{"compound": "orthorhombic In5N2As3", "space_group": "Imm2", "method": "r²SCAN", "unit cell volume [Å³]": 449.6, "number of formula units Z": 2}
{"compound": "monoclinic CsNa2Ag3P2", "space_group": "C2/m", "method": "r²SCAN", "unit cell volume [Å³]": 395.6, "number of formula units Z": 2, "volume per atom [Å³]": 24.72}
{"compound": "alpha-niobium hemicarbide", "space_group": "Pnma", "method": "MS2", "unit cell volume [Å³]": 167.3, "number of formula units Z": 4}
{"compound": "antiperovskite Co3ZnN", "method": "r²SCAN", "unit cell volume (5 atoms) [Å³]": 51.45, "volume per atom [Å³]": 10.29}
{"compound": "monoclinic WMo3Se4S2Te2", "space_group": "Pm", "method": "SevenNet-l3i5+D3(BJ) (machine-learned potential)", "unit cell volume [Å³]": 244.9, "number of formula units Z": 1, "volume per atom [Å³]": 20.41}
{"compound": "hexagonal zirconium monophosphide", "space_group": "P6_3/mmc", "method": "RPBE", "unit cell volume (8 atoms) [Å³]": 151.7}
{"compound": "monoclinic ZrTa5C6", "space_group": "C2/m", "method": "r²SCAN", "unit cell volume [Å³]": 273.1, "number of formula units Z": 2}
{"compound": "BiCuW2O8", "space_group": "C2/c", "method": "r²SCAN", "unit cell volume [Å³]": 663.8, "number of formula units Z": 4, "volume per atom [Å³]": 13.83}
{"compound": "rhombohedral La6BiAsO12", "space_group": "R-3", "method": "SCAN+rVV10", "unit cell volume (hexagonal axes) [Å³]": 1026, "number of atoms in the cell": 60}
{"compound": "CdHg3Se2Te2", "space_group": "Cmm2", "method": "Stillinger-Weber (force field)", "unit cell volume [Å³]": 493.0, "number of formula units Z": 2, "volume per atom [Å³]": 30.81}
{"compound": "BiSbSe3", "space_group": "R3m", "method": "PBEsol+D3(BJ)", "unit cell volume (hexagonal axes, 15 atoms) [Å³]": 398.9}
{"compound": "tetragonal Pd2CuAl", "space_group": "P4/mmm", "method": "TM", "unit cell volume (Z = 1) [Å³]": 53.76, "volume per atom [Å³]": 13.44}
{"compound": "orthorhombic TiSO5", "space_group": "Pnma", "method": "r²SCAN", "unit cell volume (Z = 4) [Å³]": 384.6, "volume per atom [Å³]": 13.74}
{"compound": "Pb2Bi", "space_group": "Immm", "method": "r²SCAN", "unit cell volume (6 atoms) [Å³]": 188.8}
{"compound": "monoclinic Ge2Sb2Se2Te3", "space_group": "Cm", "method": "DFT-LDA", "unit cell volume [Å³]": 496.2, "number of atoms in the cell": 18}
{"compound": "tetragonal PtAl4Ge", "space_group": "P4/mmm", "method": "GGA-PBEsol", "unit cell volume (Z = 1) [Å³]": 106.5, "volume per atom [Å³]": 17.75}
{"compound": "rhombohedral Zr2BiSb", "space_group": "R3m", "method": "GGA-PBEsol", "unit cell volume (hexagonal axes) [Å³]": 299.4, "number of formula units Z": 3}
{"compound": "triclinic Mg21Ta10N30", "space_group": "P1", "method": "r²SCAN", "unit cell volume (61 atoms) [Å³]": 644.8}
{"compound": "rhombohedral AgP2BiSe6", "space_group": "R-3", "method": "PBE+D3(BJ)", "unit cell volume (hexagonal axes) [Å³]": 1485, "number of formula units Z": 6}
{"compound": "monoclinic Pb7O4(BO3)Br3", "space_group": "C2/c", "method": "optB86b-vdW", "unit cell volume (Z = 8) [Å³]": 3089, "volume per atom [Å³]": 21.45}
{"compound": "CsAu", "space_group": "Fm-3m", "method": "r²SCAN", "unit cell volume (8 atoms) [Å³]": 384.7}
{"compound": "γ-CuBr", "space_group": "F-43m", "method": "SevenNet-0+D3(BJ) (machine-learned potential)", "unit cell volume [Å³]": 177.1, "number of atoms in the cell": 8, "volume per atom [Å³]": 22.14}
{"compound": "HfZr3Nb4N8", "space_group": "P-6m2", "method": "GGA-PBEsol", "unit cell volume [Å³]": 176.0, "number of formula units Z": 1}
{"compound": "monoclinic barium selenite", "space_group": "P2_1/m", "method": "HSE06+D3", "unit cell volume [Å³]": 168.6, "number of formula units Z": 2}